Crystal & Space group & Theory & Remark & Result \\
\hline
CoCu2Al3 & #164 & MACE-MPA-0 (machine-learned potential) & - & unit cell volume 75.08 Å³; number of atoms in the cell 6; volume per atom 12.51 Å³ \\
MgS2 & Pnnm & LDA & - & cell volume V (6 atoms) 111.3 Å³ \\
SrGa2 & P6/mmm & r²SCAN & - & unit cell volume 77.04 Å³; number of atoms in the cell 3 \\
NbW & #65 & PBEsol & - & unit cell volume (Z = 2) 65.72 Å³ \\
GeTiO4 & #109 & PBE & - & unit-cell volume (Z = 4) 246.0 Å³ \\
Cu4SnBi10 & #160 & PBE & doubtful: the cell's symmetry or starting geometry may have kept it from a lower structure & conventional cell volume (hexagonal axes, 45 atoms) 1713 Å³; volume per atom 38.06 Å³ \\
TlTeI3 & #14 & HSE06 & - & volume of the conventional unit cell (Z = 4) 931.2 Å³ \\
Pd2In & I4/mmm & r²SCAN & - & conventional cell volume 99.18 Å³; number of formula units Z 2 \\